Simulation summary

Calculations on Cm$_{2}$Cl$_{5}$ in C2/c, no. 15 with r2SCAN meta-GGA yield a volume of the conventional unit cell (28 atoms) of 705.3 Å³ and a volume per atom of 25.19 Å³.